According to r²SCAN+rVV10, PaRb2Se6Y2 (space group C2/m) has a saturation magnetic polarisation Js of 0.032 T.
According to DFT (r2SCAN), a tungsten substitutional on niobium (W_Nb) in K3NbO9Ta2 (space group Cmmm) (site fraction 1/4) has a lattice constant a of 5.639 Å, a unit cell dimension b of 16.92 Å, a c lattice constant of 3.988 Å, a mean distance between the dopant and its 6 nearest neighbours of 1.939 Å and a relative variation of the volume per atom of -0.358 %.
According to DFT (r2SCAN), CaSc2Se3 (space group Immm) (remark: metallic, and in good metals electrons carry most of the heat) has a ratio of bulk modulus to shear modulus of 1.62, a longitudinal elastic wave velocity (vl) of 5.40 km/s, a transverse acoustic velocity of 3.14 km/s, a Debye velocity of 3.48 km/s, a θD of 370 K and a κL,min of 0.83 W m-1 K-1.
At the PET-OMAD-S+D3(BJ) (machine-learned potential) level, As2B4NSb (space group I-42m) (pressurized to 0.5 GPa) shows a wavenumber of the lowest-lying optical phonon at the Brillouin zone centre (negative if imaginary) of 197.5 1/cm.
At the r²SCAN+rVV10 level, Cs4Np3PaS12 (space group Im-3m) shows an occupation n_5f per Np atom of 3.9, an occupied Np 5f band center relative to the Fermi level of -1.40 eV, an occupation n_3p per S atom of 4.5 and an occupied S 3p band center relative to the Fermi level of -2.16 eV.
According to r²SCAN+rVV10, Ac2N2NpTe2 (space group C2/m) has a magnetization M of 0.00 μB per atom.
According to DFT (r2SCAN), YZrNi2P2 (space group P63/mmc) has an occupation n_4d per Y atom of 2.2, an occupied Y 4d band center relative to the Fermi level of -3.01 eV, an occupation n_4d per Zr atom of 3.1, an occupied Zr 4d band center relative to the Fermi level of -2.92 eV, an occupation n_3d per Ni atom of 8.9 and an occupied Ni 3d band center relative to the Fermi level of -2.33 eV.
At the r²SCAN+U level, Fe2O12Se3 (space group R-3) (T = 300 K) shows an intragranular κ_lat along the a axis (grain size 100 nm) of 1.2 W m-1 K-1, a lattice thermal conductivity along the b axis within a single 100 nm grain of 1.2 W m-1 K-1 and a grain-interior phonon thermal conductivity parallel to c at 100 nm grain size of 1.1 W m-1 K-1.
According to hybrid DFT (HSE06), monoclinic Ga2S3 (space group Cc) has a calculated band gap of 3.08 eV. Experiment gives it a band gap of 3.2 eV.
At the SevenNet-l3i5+D3(BJ) (machine-learned potential) level, As2Se3 (space group P-3m1) ((0001)-plane biaxial strain: +2.4%) shows an E(ε) − E(0) of 6.943 meV/atom and an average in-plane stress (σxx + σyy)/2 (tensile > 0) of 1.940 GPa.
At the r²SCAN+rVV10 level, Si substituting for C in HfTaCN (space group P3m1) (1 in 9) shows an electronic DOS in a window of about ±0.4 eV centered on the Fermi energy of 0.205 states/eV per atom.
At the DFT (r2SCAN) level, HfTi2O (space group Cmmm) shows a NN Ti–O separation of 2.08 Å and a NN Hf–O separation of 2.31 Å.
According to r²SCAN+rVV10, Bi2Te3 monolayer supported on Sb (0001) has an unrelaxed work of separation W_sep of 0.406 J/m², a vertical separation dz at the interface of 2.56 Å, a contact work function of 4.39 eV and an E_vac(with sheet) − E_vac(without sheet) of -0.0129 eV.
According to r²SCAN+rVV10 with HSE06 band edges, hexagonal Sr (0001) deposited on rhombohedral YOF (0001) (remark: this method failed a lab check: a barrier's change between two metals on one substrate) has a φBn of 0.77 eV and a φBp of 5.89 eV.
At the hybrid DFT (HSE06) level, Cl6TeTl2 (space group Fm-3m) shows an optical permittivity ε_opt of 4.15, an index of refraction (n) of 2.04, a birefringence of 0.000, a reflectance in the transparent region below the gap of 0.116 and a clamped-ion polarisability of 30.6 Å³ per formula unit.
At the r²SCAN shifted to the HSE06 gap level, O8S2SnTl (space group R-3) shows a calculated absorption onset energy minus bandgap of 0.04 eV, a direct optical absorption onset E_onset at 10 μm⁻¹ of 4.07 eV, an α_dir(589 nm) of 0.00 per μm and an ideal solar conversion efficiency of a 0.5 micron thick PV cell without phonon-assisted absorption of 3.2 %.
At the DFT (r2SCAN) level, Al3Ti (space group I4/mmm) shows a width of the hyperbolic energy window of 0.00 eV, a C* (CIE L*C*h) of 2, a lightness L* of 79, an a* (CIE 1976 L*a*b*) of -2, a b* (yellowness/blueness) of 0.0 and a smallest principal value of ħω_p of 2.30 eV.
According to DFT (r2SCAN), Li3O4Ta (space group Pmn2_1) (remark: signs depend on the cell's orientation) has a bare electronic contribution to r33 of -0.15 pm/V, a bare electronic contribution to r13 of 0.39 pm/V, a bare electronic contribution to r51 of 0.37 pm/V, a bare electronic contribution to r42 of 0.37 pm/V and a bare electronic contribution to r23 of 0.40 pm/V.
At the DFT (r2SCAN) level, the (110) face of zinc-blende BeO (13.4 Å slab) shows a surface ionization potential of 7.54 eV.
At the r²SCAN+D4 level, ordered In0.25Ga0.25Al0.5Sb (space group P-4m2) shows a volume of 30.4 A^3/atom.
At the DFT (r2SCAN) level, FORu (space group P4_2/m) shows a volume of 11.5 A^3/atom.
At the r²SCAN+rVV10 level, the Ca (001)–Sc2O3 (110) interface shows a film–substrate separation of 1.74 Å.
At the DFT (r2SCAN) level, RhYZn (space group P-62m) shows a volume-specific absorption cross-section σ_abs/V of a small sphere in H₂O (400–700 nm) of 15 μm²/μm³ and a volume-specific absorption cross-section σ_abs/V of a small sphere in H₂O (700–1350 nm) of 4.7 μm²/μm³.
At the DFT (r2SCAN) level, Ca2Ir3PdGa4 (space group P-4m2) shows a NN Ir–Ga separation of 2.45 Å, a NN Pd–Ga separation of 2.49 Å and a NN Ca–Ga separation of 3.22 Å.